orthorhombic Mn₃ReAu₄Ga₈ intermetallic [Fmm2] was studied in r²SCAN, where its density of states within about 0.4 eV of the Fermi level equals 0.346 states/eV per atom, its spin polarisation near the Fermi level equals -5.44 % and its largest spin moment on one atom equals 3.460 μB. Within HSE06 with spin–orbit coupling, CB electrons in trigonal Ba₃Se₂S [P3̄m1] is found to have a highest power factor over relaxation time (300 K) of 10 ×10¹⁰ W/(m K² s), a highest power factor over relaxation time (600 K) of 29 ×10¹⁰ W/(m K² s) and a highest power factor over relaxation time (900 K) of 52 ×10¹⁰ W/(m K² s). Within r²SCAN+rVV10, tetragonal Pd₄Au₃Ga intermetallic [P4/mmm] is found to have a plasma frequency along a of 5.77 eV, a plasma frequency along b of 5.77 eV, a plasma frequency along c of 6.72 eV and a highest plasma frequency of any direction of 6.72 eV. Ga4Al2Te3S3 [Cm] was studied in r²SCAN+rVV10, where its magnetic moment equals 0.0 μB/atom. Within PET-OMAD-S (machine-learned potential), tetragonal In₂SnPb intermetallic [I4̄m2] (-2% strain applied along the [010] axis) (remark: doubtful: it relaxed to a cell whose proportions differ from the given one's by over 8%) is found to have a lowest optical phonon at the zone centre (negative if imaginary) of 42.59 cm⁻¹. monoclinic Rh₂Pt₄In₅Sn₃ intermetallic [Pm] was studied in HISS, where its volume equals 20 Å³/atom. crystalline Cr3W on amorphous Al2O3 was studied in r²SCAN with HSE06 band edges (remark: a learned potential made the glass; doubtful), where its hole barrier equals 4.096 eV. Within r²SCAN, rhombohedral BaSr₂In₉ intermetallic [R3̄m] is found to have a field gradient Vzz (Ba) of 3.67 ×10²¹ V/m², a field gradient's asymmetry (Ba) of 0.00, a quadrupole coupling size (Ba) of 20.9 MHz, a highest NQR line (Ba) of 10.5 MHz, a field gradient Vzz (Sr) of 0.78 ×10²¹ V/m² and a field gradient's asymmetry (Sr) of 0.00. monoclinic palladium platinum telluride Pd₈PtTe₂ [C2/m] was studied in r²SCAN, where its interband ε2 (0.5 eV) equals 102, its interband ε2 (0.75 eV) equals 80, its interband ε2 (1 eV) equals 54, its interband ε2 (1.25 eV) equals 39, its interband ε2 (1.5 eV) equals 31 and its interband ε2 (2 eV) equals 20. tetragonal cesium strontium fluoride Cs₂SrF₄ [I4/mmm] was studied in MN12-SX, where its calculated widest gap near the Fermi level equals 7.085 eV and its calculated gap between filled and empty levels equals 7.085 eV. Within GGA-PBEsol, orthorhombic calcium tantalum nitride Ca₃TaN₃ [Cmcm] is found to have an electron effective mass of 0.69 m_e. Within GGA-PBEsol, orthorhombic calcium tin germanide Ca₄Sn₃Ge [Pmm2] is found to have a bulk modulus of 44 GPa.